bismuth molybdenum oxide (Bi<sub>6</sub>MoO<sub>12</sub>) [#148] | HSE06 | calculated lowest direct bandgap: 2.98 eV
Cs<sub>2</sub>InSbI<sub>6</sub> [#225] | HSE06 | calculated lowest direct bandgap: 0.14 eV
SrP [P-62m] | HSE06 | calculated lowest direct bandgap: 1.84 eV
Mg(OH)<sub>2</sub>·H<sub>2</sub>O [#1] | HSE06 | calculated lowest direct bandgap: 5.94 eV
nickel cobalt aluminum sulfide (NiCoAl<sub>2</sub>S<sub>4</sub>) [#82] | r2SCAN | calculated lowest direct bandgap: 0.40 eV
Ba4La2Ni3O10 [Fmmm] | r²SCAN+U | calculated lowest direct bandgap: 1.59 eV
layered α-lithium aluminum oxide | HSE06 | calculated lowest direct bandgap: 8.54 eV
Li<sub>4</sub>SiO<sub>4</sub> (lithium orthosilicate) [#63] | HSE06 | calculated lowest direct bandgap: 7.35 eV
europium yttrium oxide (EuY<sub>2</sub>O<sub>4</sub>) [#63] | r2SCAN | calculated lowest direct bandgap: 0.12 eV
NbSiSeBr<sub>7</sub> [#5] | HSE06 | calculated lowest direct bandgap: 2.31 eV
lanthanum tin fluoride (LaSnF<sub>7</sub>) [#59] | HSE06 | calculated lowest direct bandgap: 7.04 eV
ScTaO3F2 [P21/c], no spin | r2SCAN | calculated lowest direct bandgap: 3.87 eV
LaAcO<sub>2</sub>Te [#65] | r2SCAN | calculated lowest direct bandgap: 2.72 eV
InSbCl6 [R3] | HSE06 | calculated lowest direct bandgap: 4.20 eV
double perovskite Rb<sub>2</sub>AgSbCl<sub>6</sub> | HSE06 | calculated lowest direct bandgap: 3.25 eV
Cs2Cr2Cl5F [C2] | r²SCAN+U+rVV10 | calculated lowest direct bandgap: 0.97 eV